BLYP run on delafossite CuAlO2 in R-3m finished: cell volume (hexagonal axes, Z = 3) = 128.2 Å³, volume per atom = 10.68 Å³
r2SCAN meta-GGA run on scandium zinc carbide (Sc₃ZnC) in Pm3̄m finished: cell volume (Z = 1) = 90.70 Å³
MACE-MPA-0 (machine-learned potential) run on Rh-Sn compound RhSn₂ in Fm3̄m finished: cell volume = 260.4 Å³, number of formula units Z = 4
r²SCAN+rVV10 run on CsTlThTe3 in P21/m finished: cell volume (Z = 2) = 495.6 Å³
r2SCAN meta-GGA run on HfZrTaWSi₂ in Pmn2₁ finished: cell volume = 205.7 Å³, number of atoms in the cell = 12
GGA-PBEsol run on scandium phosphate (ScPO₄) in P2/c finished: cell volume (Z = 2) = 111.3 Å³
r2SCAN meta-GGA run on Al₄C₂SSe in I4̄ finished: cell volume = 252.6 Å³, number of formula units Z = 2
GGA-PBEsol run on Ba-Rh-Ir-Sn compound BaRhIrSn₂ in P4/nmm finished: cell volume = 227.5 Å³, number of atoms in the cell = 10
r2SCAN meta-GGA run on Na-Cd-Bi compound NaCd₂Bi₂ in P3̄m1 finished: cell volume (Z = 1) = 154.9 Å³
AM05 run on B2 MgRh finished: cell volume (Z = 1) = 29.50 Å³
r2SCAN meta-GGA run on Li₄B₃C₅ in P6̄m2 finished: cell volume = 176.4 Å³, number of formula units Z = 2, volume per atom = 7.350 Å³
r²SCAN+rVV10 run on CdGe3Se4 in R3m finished: cell volume (hexagonal axes) = 554.2 Å³, number of atoms in the cell = 24
r²SCAN+rVV10 run on hafnium tin oxide (HfSn₃O₈) in I4̄2m finished: cell volume = 270.0 Å³, number of formula units Z = 2
r2SCAN meta-GGA run on sodium strontium niobium phosphide (Na₅SrNbP₄) in Cc finished: cell volume = 1101 Å³, number of atoms in the cell = 44
GGA-PBEsol run on delta-Al3Ni2 in P-3m1 finished: cell volume (5 atoms) = 67.44 Å³
PBE+D3 run on PbCdTe2 in P3m1 finished: cell volume (Z = 1) = 162.2 Å³, volume per atom = 40.54 Å³